According to DFT-r2SCAN, FeAl6 (Cmcm) has a bulk modulus of 119 GPa.
At the r2SCAN+rVV10 level, GeNTe (Cm) shows a bulk modulus of 13 GPa.